Compound & Symmetry & Method & Remark & Result \\
\hline
cubic Ba2CaO6Ru & #225 & MACE-MPA-0 (machine-learned potential) & not the ground state & unit cell volume (40 atoms) 600.9 Å³ \\
Ti6Ni5Cu & P-1 & DFT (r2SCAN) & - & unit cell volume 162.5 Å³; number of formula units Z 1 \\
monoclinic AuBiIn & #12 & hybrid DFT (HSE06) & - & unit cell volume 316.7 Å³; number of formula units Z 4; volume per atom 26.39 Å³ \\
LaYO3 & P3m1 & MACE-MPA-0 (machine-learned potential) & - & unit cell volume (5 atoms) 76.42 Å³ \\
tetragonal Ag3PY & #99 & DFT (PBEsol) & - & unit cell volume (5 atoms) 94.73 Å³ \\
CsPdH3 & P63/mmc & DFT (r2SCAN) & - & unit cell volume (Z = 2) 181.6 Å³; volume per atom 18.16 Å³ \\
tetragonal Co5MnPd2 & #139 & DFT (PBEsol) & - & unit cell volume (Z = 2) 189.7 Å³ \\
CuSnSb2 & R3m & DFT (LDA) & - & unit cell volume (hexagonal axes) 337.5 Å³; number of atoms in the cell 12 \\
MoSi2-type Al2Os & - & HSEsol & - & unit cell volume (6 atoms) 81.18 Å³ \\
trigonal Ca3Ga2Si6Sr & #156 & DFT (r2SCAN) & - & unit cell volume 259.2 Å³; number of formula units Z 1 \\
Ti2Ru3Ga2 & I4/mmm & SCAN & - & unit cell volume 196.8 Å³; number of formula units Z 2 \\
hexagonal BaCuP & #194 & PET-OMAD-S (machine-learned potential) & - & unit cell volume 135.2 Å³; number of formula units Z 2 \\